Computed values

r²SCAN run on A15 Zr3Sn (Pm-3n) finished: average atomic basin volume of zirconium from Bader analysis = 19.7 Å3, average atomic basin volume of tin from Bader analysis = 30.5 Å3
r²SCAN+rVV10 run on LaBi3 (No. 139) finished: average atomic basin volume of lanthanum from Bader analysis = 24.2 Å3, average atomic basin volume of bismuth from Bader analysis = 33.4 Å3
r²SCAN+U run on Mg30ZnFeO32 (No. 123) finished: average atomic basin volume of magnesium from Bader analysis = 4.5 Å3, average atomic basin volume of zinc from Bader analysis = 8.5 Å3, average atomic basin volume of iron from Bader analysis = 8.9 Å3, average atomic basin volume of oxygen from Bader analysis = 14.0 Å3
r²SCAN+rVV10 run on Y6GaSe4 (No. 63) finished: average atomic basin volume of yttrium from Bader analysis = 18.5 Å3, average atomic basin volume of gallium from Bader analysis = 39.0 Å3, average atomic basin volume of selenium from Bader analysis = 30.9 Å3
r²SCAN run on Au2Ga2Bi (No. 139) finished: average atomic basin volume of gold from Bader analysis = 23.2 Å3, average atomic basin volume of gallium from Bader analysis = 14.8 Å3, average atomic basin volume of bismuth from Bader analysis = 25.7 Å3
r²SCAN run on HfZr3As4 (No. 156) finished: average atomic basin volume of hafnium from Bader analysis = 14.2 Å3, average atomic basin volume of zirconium from Bader analysis = 14.5 Å3, average atomic basin volume of arsenic from Bader analysis = 26.2 Å3
r²SCAN run on La6Ag3Zn (No. 11) finished: average atomic basin volume of lanthanum from Bader analysis = 28.0 Å3, average atomic basin volume of silver from Bader analysis = 32.0 Å3, average atomic basin volume of zinc from Bader analysis = 32.4 Å3
r²SCAN+rVV10 run on PdCr3Te8 (R-3m) finished: average atomic basin volume of palladium from Bader analysis = 17.6 Å3, average atomic basin volume of chromium from Bader analysis = 11.8 Å3, average atomic basin volume of tellurium from Bader analysis = 33.3 Å3
r²SCAN run on Ca5RhPd2 (Pbam) finished: average atomic basin volume of calcium from Bader analysis = 15.8 Å3, average atomic basin volume of rhodium from Bader analysis = 44.1 Å3, average atomic basin volume of palladium from Bader analysis = 41.2 Å3
r²SCAN run on Zr2TaAg (Pmmm) finished: average atomic basin volume of zirconium from Bader analysis = 16.8 Å3, average atomic basin volume of tantalum from Bader analysis = 24.1 Å3, average atomic basin volume of silver from Bader analysis = 24.0 Å3
r²SCAN+rVV10 run on Li3ScBr6 (C2) finished: average atomic basin volume of lithium from Bader analysis = 3.8 Å3, average atomic basin volume of scandium from Bader analysis = 10.2 Å3, average atomic basin volume of bromine from Bader analysis = 36.7 Å3
r²SCAN+rVV10 run on C20H5F5 (No. 2) finished: average atomic basin volume of carbon from Bader analysis = 11.3 Å3, average atomic basin volume of hydrogen from Bader analysis = 6.6 Å3, average atomic basin volume of fluorine from Bader analysis = 15.5 Å3